Simulation summary

Within r2SCAN+rVV10, Cs11RbO3 in Pmn21 is found to have a number of electrons outside the atoms per formula unit of 0.26. Within r2SCAN meta-GGA, Ba6IrAg intermetallic in P-31c is found to have a number of electrons outside the atoms per formula unit of 0.03. Within r2SCAN meta-GGA, Y12Co6Ge (yttrium cobalt germanide) in Im-3 is found to have a number of electrons outside the atoms per formula unit of 1.46. Zr2In intermetallic in C2/m was studied in r2SCAN meta-GGA, where its number of electrons outside the atoms per formula unit equals 0.13. Within r2SCAN meta-GGA, Zr3Cu4 in I4/mmm is found to have a number of electrons outside the atoms per formula unit of 0.29. Ho6Cu16Al7 intermetallic in Fm-3m was studied in r2SCAN meta-GGA, where its number of electrons outside the atoms per formula unit equals 0.19.